When tetragonal Rh4La2GeSi3 [P-4m2, tetragonal] is calculated with r2SCAN, the La 5d PDOS at E_F (states/eV/La atom) is 0.70, the La 4f PDOS at E_F (states/eV/La atom) is 0.084, the Rh 4d PDOS at E_F (states/eV/Rh atom) is 0.45, the Ge 4s PDOS at E_F (states/eV/Ge atom) is 0.034, the Ge 4p PDOS at E_F (states/eV/Ge atom) is 0.45 and the Si 3p PDOS at E_F (states/eV/Si atom) is 0.38.
We ran r2SCAN+rVV10 with HSE06 band edges on SrCN2 (01-12) on a ZnAl2S4 (110) substrate and found that its VBO (SrCN2 relative to ZnAl2S4) is 0.93 eV and its CBO (SrCN2 relative to ZnAl2S4) is 1.93 eV.
When trigonal AlGa2P3 [P3m1, trigonal] (-1% isotropic strain within the (0001) plane) is calculated with r2SCAN0, the calculated VBM–CBM gap is 3.03 eV.
We ran r2SCAN+rVV10 on CdInBr3 [Pnma] and found that its E(VB) − E(VB−1) is 0.00 eV.
When monoclinic InNa5Br6 [C2/m, monoclinic] is calculated with r2SCAN+rVV10, the mean atomic volume is 27.5 A^3/atom.
We ran r2SCAN with spin–orbit coupling on rhombohedral CrAuS2 [R-3m, rhombohedral] and found that its MCA constant is -0.53 MJ/m³ and its magnetic anisotropy ΔE is -0.26 meV per magnetic atom.
We ran PET-MAD-S 1.6 (machine-learned potential) on monoclinic Cd2Mg2STe3 [Cm, monoclinic] (-3.6% isotropic strain within the (001) plane) and found that its elastic strain energy is 13.84 meV atom⁻¹ and its average in-plane normal stress (+ tensile, − compressive) is -1.987 GPa.
We ran r2SCAN+U+rVV10 on rhombohedral FeMnCl4 [R-3m, rhombohedral] and found that its ΔE_f is -1.42 eV/atom.
We ran r2SCAN with HSE06 band edges on a Mg-on-La substitution (Mg_La) in cubic La2SrO4 [Fd-3m, cubic] (remark: further charges may be stable) and found that its luminescence band width at 300 K for capture of an electron by the defect with charge 0 is 0.62 eV.
When tetragonal Sn6PdCa [P4/mmm, tetragonal] is calculated with PET-OMAD-S (machine-learned potential), the elastic constant C11 is 65.43 GPa, the elastic constant C12 is 44.94 GPa, the elastic constant C13 is 42.14 GPa, the elastic constant C33 is 81.90 GPa and the elastic constant C44 is -11.11 GPa.
When tetragonal Ru2ZnO6 [P42/mnm, tetragonal] is calculated with r2SCAN shifted to the HSE06 gap, the long-wavelength refractive index is 3.53, the optical permittivity ε_opt is 12.4, the index of refraction at 589 nm is 4.55, the long-wavelength birefringence is 0.217, the Δn at 589 nm is 1.897 and the optical absorption edge at 1 μm⁻¹ (direct transitions only) is 1.43 eV.
When Ta4WRu3 [P4/mmm] is calculated with HISS+SOC, the calculated VBM–CBM gap is 0.00 eV.